Calculated properties

r²SCAN+rVV10 run on LaRuSb2 [P4/nmm] finished: energy of formation = -0.81 eV/atom